First-principles data

Compound & Symmetry & System & Theory & Remark & Result \\
\hline
Al4ScY3(100) slab & P4/mmm, no. 123 & terminated by Y3Sc over 4 Al & r²SCAN & - & E_vac − E_F 3.37 eV \\
Sc2TiInC & P4/mmm & - & r²SCAN & - & principal component of the electric field gradient at the scandium site -9.09 ×10²¹ V/m²; quadrupole asymmetry parameter for scandium 0.14; magnitude of the Sc quadrupole coupling constant 48.4 MHz; highest nuclear quadrupole resonance frequency of scandium 10.3 MHz; principal component of the electric field gradient at the titanium site -14.0 ×10²¹ V/m²; quadrupole asymmetry parameter for titanium 0.02 \\
hexagonal La2O3 & - & substitutional N impurity at the O site adjacent to a substitutional N impurity at the O site (N_O–N_O) & HSE & the host may rearrange around N_O–N_O(+8); N_O–N_O(+8) may not be converged; the host may rearrange around N_O(+7); N_O(+7) may not be converged; a level of N_O–N_O may be missing & binding energy of the complex (> 0 is attractive) for Fermi level at the host's own trapped hole's level -3.67 eV \\
Ti5Al & Cmmm & - & WC & doubtful: it includes the strain energy of another functional's geometry & E_f -0.16 eV atom⁻¹ \\
MoNbSe4 & C2/m, no. 12 & - & r2SCAN+D3(BJ) & - & density 6.596 g/cm3; nearest-neighbor distance averaged over all atoms 2.545 Å; unit cell dimension a 26.24 Å; b-axis length 3.388 Å; unit-cell parameter c 5.863 Å; β angle of the conventional unit cell 102.8 deg \\
CeLi8O6 & R-3, no. 148 & at 300 K & r²SCAN & - & intragranular κ_lat along the a axis (grain size 100 nm) 2.5 W/(m·K); lattice thermal conductivity along the b axis within a single 100 nm grain 2.5 W/(m·K); single-grain lattice thermal conductivity κ_l (c axis, 100 nm grain) 2.5 W/(m·K) \\
Mn3Fe3Ni & R3m & - & GGA-PBEsol & doubtful & unit cell dimension a 3.953 Å; unit-cell parameter c 16.92 Å \\
BiV & Pmma, no. 51 & - & r2SCAN+rVV10 & - & mean Bader atomic volume of vanadium 13.4 Å³; mean Bader atomic volume of bismuth 32.4 Å³ \\
Sn3Sc5As & P63/mcm, no. 193 & - & r²SCAN & - & E_f -0.93 eV atom⁻¹ \\
Rh3Y & R-3m, no. 166 & - & r²SCAN & metallic, and in good metals electrons carry most of the heat & B/G ratio 3.10; longitudinal sound velocity 5.16 km/s; transverse wave speed c_T 2.45 km/s; average elastic wave velocity v_m 2.76 km/s; θ_Debye 319 K; minimum lattice thermal conductivity 0.84 W/(m·K) \\
BaTe2F10(40-1) slab & C2/c, no. 15 & terminated by F (out of 3 F) over TeF (out of TeF2), F (out of TeF2), 2 F (out of 3 F) and Ba, from the bulk band edges & HSE & - & conduction band minimum below the vacuum level 1.66 eV \\
BaLiN & Pca21, no. 29 & temperature: 300 & Boltzmann equation in the hybrid HSE06 & - & mean phonon thermal conductivity at 300 K from Boltzmann transport with the HSE06 hybrid functional 2.75 W/(m·K); phonon thermal conductivity κ_ph in the direction where it is lowest, from the Boltzmann equation with HSE06 at 300 K 1.68 W/(m·K); lattice thermal conductivity anisotropy ratio κ_max/κ_min at 300 K (BTE, HSE06) 2.85; mean ratio of phonon linewidth to phonon frequency at 300 K from the Boltzmann equation with HSE06 force constants 6.10 %; relative coherence contribution to the lattice thermal conductivity at 300 K (BTE, HSE06) 13.00 % \\
Au5AgSi & P4/mmm, no. 123 & - & r²SCAN & - & density of states at the Fermi level with spin-orbit coupling 0.32 per eV per atom \\
Ni4Fe5 & I4/mmm, no. 139 & - & r²SCAN & - & E_f -0.03 eV atom⁻¹ \\
Zn5Au4 & I4/mmm, no. 139 & - & r²SCAN & - & E_f -0.17 eV atom⁻¹ \\
P4/nmm AgLaOS(001) on Fd-3m ZnGa2O4(100) & - & - & r2SCAN+rVV10 with HSE06 band edges & - & band offset VBM(AgLaOS) − VBM(ZnGa2O4) 2.43 eV; band offset CBM(AgLaOS) − CBM(ZnGa2O4) 0.409 eV \\